Calculated properties

tetragonal MgSnSb₂ [I-42d, No. 122], (110)-oriented surface, t_film = 4.6 Å | LDA | calculated bandgap energy: 0.85 eV
Ti₂SiC MAX phase | r2SCAN, for the best-conducting or the mean polarisation (remark: above a zero of ε1 at 1.13 eV that is too damped to count) | energy of the first plasmon for the polarisation of highest conductivity or averaged over polarisations: 17.92 eV
tetragonal Ca₂CoSn₅ [I-42d, No. 122], double counting: fixed, bands: pbesol, kelvin: 600 | PBEsol+DMFT at 600 K with a fixed double counting | magnetic-ion character at the poorer band edge in DMFT, set to 0 if gapless or if a wide band determines the gap: 0.00 %
rhombohedral Mg₂ZrZn₉ [R-3m, No. 166] | r²SCAN | L*: 82 | CIELAB a*: -1 | CIELAB b*: -2 | C* value in CIELAB color space: 2
BaSrMgZnN [Pmmm], 1 + 1 superlattice | HSE06 | calculated bandgap energy: 0.00 eV
monoclinic Ca₂PdNbO₆ [P2₁/m, No. 11], 600 K | r²SCAN | lattice contribution to the thermal conductivity: 2.9 W/m·K | lattice thermal conductivity κ_pure of isotopically pure material: 2.9 W/m·K | lattice thermal conductivity including grain-boundary scattering (100 nm grains): 2.5 W/m·K | lattice heat diffusivity: 0.89 mm²/s | isochoric heat capacity Cv: 3.22 MJ/(m³ K) | heat-capacity-weighted anharmonic linewidth (% of frequency): 5.1
tetragonal Sc₄BiSb₃S₄ [I4mm, No. 107] | PET-OMat-S (machine-learned potential) | frequency of the lowest Γ-point optical mode (negative values denote imaginary frequencies): 46.23 cm^-1
hexagonal Na₂SeS [P6₃mc, No. 186], (10-10) plane strained biaxially by +1.6%, remaining dimensions unchanged | LMBJ | electron effective mass: 0.62 m₀
monoclinic Ti₅NbO₁₂ [C2/m, No. 12] | r2SCAN+U | m(Nb): 0.10 μ_B
CdPtSeO6 [P-31c] | r2SCAN+rVV10 | formation enthalpy: -0.88 eV per atom
NaSn(CO3)(PO4) [P21/m] | r²SCAN | electron density-of-states effective mass: 0.70 m₀ | N_c at 300 K: 1.5e+19 cm⁻³ | energy difference between the first and second conduction bands: 0.88 eV | hole effective mass m_p*: 40 m₀ | valence band DOS mass: 30 m₀ | effective DOS N_v (T = 300 K): 4.1e+21 cm⁻³
CdGeAsP [Cc], electrons | r2SCAN with spin–orbit coupling (remark: The undoped crystal's own electrons and holes change the coefficient by 10 μV/K or more up to 10¹⁸ per cm³ at 900 K, and the second set's often at heavier doping and lower temperature too. Those values hang on the gap, and on giving electrons and holes the same relaxation time. r2SCAN usually makes a gap too narrow. HSE06 gives these bands a gap of 1.06 eV) | peak τ-scaled power factor σS²/τ at 300 K under the constraint abs(S) ≥ 100 μV K⁻¹: 0.93 ×10¹⁰ W/(m K² s) | peak τ-scaled power factor σS²/τ at 600 K under the constraint abs(S) ≥ 100 μV K⁻¹: 2.6 ×10¹⁰ W/(m K² s)